DFT results

crystal	space group	case	theory	remark	result	expt.
AgMg3Y2	Pmm2, #25	-	DFT-r2SCAN	-	principal EFG component Vzz at the Ag site 8.75 ×10²¹ V/m²; quadrupole asymmetry parameter for silver 0.27	-
Zn3Mg2Se4Te	R3m, #160	-	DFT-PBEsol	-	electron band mass 0.11 mₑ	-
PdNi4	Immm, #71	-	DFT-r2SCAN	-	mean atomic volume 11.5 Å³/atom	-
HfMn5O6	P-6	-	DFT-r2SCAN	not the ground state	formation enthalpy -1.94 eV atom⁻¹	-
BeY2O4	Pnma, #62	-	DFT-r2SCAN	-	K0 118 GPa	-
Zr3Pt2NiSi3	P3m1	-	DFT-PBEsol	without LO-TO splitting	highest phonon wavenumber at q = 0 (without LO–TO splitting) 307 1/cm	-
CrSrF5	C2/c, #15	-	r2SCAN+U	-	ΘCW -10 K	CrSrF5 (phase not stated): Curie-Weiss temperature -18 K (magnetic susceptibility)
AlSrAs	Pnma, #62	-	r2SCAN+rVV10	-	mean Sr Bader volume 19.7 Å3; mean Al Bader volume 19.1 Å3; mean As Bader volume 39.0 Å3	-
LaCo4Sn3Sb9	P1	-	r2SCAN+rVV10	-	magnetization M 0.00 μ_B/atom	-
Sn6Nb6Hf	P6/mmm, #191	-	DFT-r2SCAN	-	real dielectric function ε1(633 nm) 1.4; imaginary part of the dielectric function at 633 nm 21	-
TaInO4	C2/m, #12	CB electrons	HSE06+SOC	-	thermoelectric power (TEP) at 900 K with doping of 1e+18 per cubic centimetre -603 μV/K; thermoelectric power (TEP) at 900 K with doping of 1e+19 per cubic centimetre -406 μV/K; thermoelectric power (TEP) at 900 K with doping of 1e+20 per cubic centimetre -218 μV/K; thermoelectric power (TEP) at 900 K with doping of 1e+21 per cubic centimetre -86 μV/K	-
InIrTiMg	F-43m, #216	-	DFT-r2SCAN	without LO-TO splitting	highest phonon wavenumber at q = 0 (without LO–TO splitting) 312 1/cm	-